Calculated properties

Compound & Symmetry & Functional & Result \\
\hline
Si2 Y1 & No. 65 & r²SCAN & unit cell volume (6 atoms) 115.8 Å³ \\
Ca3 Ga2 O12 Ti3 & No. 230 & r²SCAN & unit cell volume (160 atoms) 1928 Å³ \\